First-principles data

With r²SCAN+rVV10 shifted to the HSE06 gap, we obtain for AgAlCl5 (C2/c) a computed absorption onset relative to the band gap of 0.00 eV, a photon energy at which the direct absorption coefficient reaches 10 μm⁻¹ of 1.48 eV, a linear absorption coefficient (direct transitions, 589 nm) of 3.9 per μm and an ideal solar cell efficiency for a 0.5 μm thick absorber with direct absorption only of 31.3 %.